According to r²SCAN, NSe<sub>4</sub>SrV<sub>3</sub> (space group P2/m) (remark: the magnetic order is undecided) has a magnetic moment of 2.00 μB/formula unit.
According to r²SCAN+U+rVV10, ilmenite-type O<sub>3</sub>SnTi has a total magnetic moment of 0.00 μB/formula unit.
At the GGA-PBE level, B<sub>3</sub>H<sub>13</sub>Mg<sub>2</sub> (space group R32) shows a total spin moment of 0.00 μB per formula unit.
According to r²SCAN, Lu16Zr15HO52(BO3) (space group Pm) has a total spin moment of 0.00 μB per formula unit.
At the r²SCAN level, CoMn<sub>2</sub>Pt<sub>5</sub> (space group P3m1) (remark: another spin order may be lower) shows a net moment per formula unit of 11.03 μB.
At the r²SCAN-L level, Mg4CoCu3 (space group P4/mmm) (remark: another spin order may be lower) shows a net moment per formula unit of 1.12 μB.
According to r²SCAN, Al<sub>2</sub>Ga<sub>4</sub>O<sub>9</sub> (space group P-3c1) has a magnetic moment per formula unit of 0.00 μB.
At the r²SCAN level, IrVZr (space group Amm2) shows a net magnetic moment of 0.00 μB per formula unit.
At the GGA-PBE level, BaSi (space group Cmcm) shows a net magnetic moment of 0.00 μB per formula unit.
According to r²SCAN, Co<sub>3</sub>Mn<sub>2</sub>Y (space group P6/mmm) has a magnetic moment per formula unit of 11.06 μB.
At the rev-vdW-DF2 level, Ge<sub>2</sub>I<sub>3</sub>La<sub>4</sub> (space group P-3m1) shows a net magnetic moment of 0.00 μB per formula unit.
According to HSE, AgCu<sub>15</sub>O<sub>16</sub>Sr<sub>8</sub> (space group C2/m) has a total spin moment of 0.00 μB/formula unit.
At the r²SCAN level, AsNbPd<sub>5</sub> (space group P4/mmm) shows a magnetic moment of 0.51 μB/formula unit.
At the r²SCAN+rVV10 level, Ge<sub>2</sub>Te (space group Pmma) shows a magnetic moment of 0.00 μB per formula unit.
According to r²SCAN, C<sub>2</sub>Mn<sub>2</sub>V<sub>3</sub> (space group I4/mmm) has a magnetic moment per formula unit of 3.86 μB.
According to HSE, Au<sub>3</sub>Co (space group Pm-3m) (remark: not the ground state; doubtful) has a magnetic moment of 2.05 μB/formula unit.